Calculated properties

DFT (PBEsol) gives Ge1 Sn2 Te3 (P-3m1, #164) a conventional cell volume of 175.7 Å³ and a number of formula units Z of 1.
DFT (PBEsol) predicts that half-Heusler NbCoGe has a conventional cell volume (Z = 4) of 179.6 Å³.
r2SCAN meta-GGA predicts that the calcium mercury nitride Ca2HgN (Cmcm, #63) has a conventional cell volume of 341.6 Å³ and a number of formula units Z of 4.
r2SCAN meta-GGA gives intermetallic TiW4 (R-3m, #166) a conventional cell volume (hexagonal axes) of 237.3 Å³ and a number of formula units Z of 3.
PET-MAD-S 1.6+D3(BJ) (machine-learned potential) predicts that BiAsN2F2 (C2/c) has a conventional cell volume (Z = 4) of 364.1 Å³ and a volume per atom of 15.17 Å³.
r2SCAN meta-GGA predicts that Ba2RhPtIn6 (Immm) has a conventional cell volume (Z = 2) of 564.8 Å³.
DFT (PBEsol) gives the mercury oxide HgO (P63mc, #186) a conventional cell volume (Z = 2) of 68.81 Å³.
DFT (PBEsol) gives the lanthanum nickel silver antimonide La2Ni4AgSb3 (P-4m2, #115) a conventional cell volume (Z = 1) of 191.7 Å³.
PET-OMat-S (machine-learned potential) gives C1 N1 Nb1 Zr1 (Pmma, #51) a conventional cell volume (8 atoms) of 94.37 Å³ and a volume per atom of 11.80 Å³.
SevenNet-0 (machine-learned potential) predicts that pyrite-type SnO2 (Pa-3, #205) has a conventional cell volume of 138.7 Å³ and a number of formula units Z of 4.
r²SCAN+rVV10 gives Cd1 O6 Pb1 Te1 (P312, #149) a conventional cell volume (Z = 1) of 119.5 Å³.
WC gives the sodium copper gallium oxide NaCuGa2O4 (P-6m2, #187) a conventional cell volume of 94.20 Å³ and a number of formula units Z of 1.
r²SCAN+SOC predicts that intermetallic Zr6RuIn2 (P-62m, #189) has a conventional cell volume of 197.5 Å³ and a number of atoms in the cell of 9.
HSE06 hybrid DFT predicts that PdPtCu4Zn6 (I4/mmm) has a conventional cell volume of 322.8 Å³, a number of atoms in the cell of 24 and a volume per atom of 13.45 Å³.
PBE0 gives Fr2PI5 (I4mm) a conventional cell volume of 816.1 Å³, a number of formula units Z of 2 and a volume per atom of 51.01 Å³.
BLYP gives FeB-type TiSi (Pnma, #62) a conventional cell volume of 124.2 Å³ and a number of formula units Z of 4.
r2SCAN meta-GGA predicts that Fe1 N1 S1 (Pmn21, #31) has a conventional cell volume of 61.63 Å³ and a number of formula units Z of 2.
r²SCAN+rVV10 gives the yttrium manganese silicide YMnSi2 (Cmcm, #63) a conventional cell volume of 266.9 Å³, a number of atoms in the cell of 16 and a volume per atom of 16.68 Å³.
r2SCAN meta-GGA predicts that InAlS2 (Ima2) has a conventional cell volume of 383.3 Å³ and a number of formula units Z of 4.
r²SCAN+rVV10 predicts that Ag1 Cl6 K2 Sb1 (Fm-3m, #225) has a conventional cell volume of 1161 Å³ and a number of atoms in the cell of 40.
r2SCAN meta-GGA predicts that the magnesium iron tungsten nitride MgFeW2N4 (P21/m, #11) has a conventional cell volume (16 atoms) of 158.2 Å³.
r²SCAN+rVV10 gives At2 Pb3 Te2 (C2/m, #12) a conventional cell volume (14 atoms) of 553.0 Å³.
DFT (PBEsol) gives Ga3 N1 P1 Sb1 (P3m1, #156) a conventional cell volume of 117.4 Å³ and a number of formula units Z of 1.
r²SCAN+U predicts that the lithium magnesium cobalt oxide LiMg2CoO4 (R-3m, #166) has a conventional cell volume (hexagonal axes) of 219.8 Å³ and a number of formula units Z of 3.